Simulation summary

As3 Ga5 Te3 (space group Pmm2, No. 25) by Boltzmann equation in r2SCAN+rVV10 → wave-like tunneling fraction of the lattice thermal conductivity at 300 K from r2SCAN with van der Waals corrections 0.97 %, mode-averaged phonon linewidth normalized by frequency at 300 K in r2SCAN with van der Waals corrections 0.7 %